Simulation summary

- InGaO<sub>3</sub> (P2/m): HSE06 (remark: doubtful: it includes the strain energy of another functional's geometry) heat of formation -1.60 eV/atom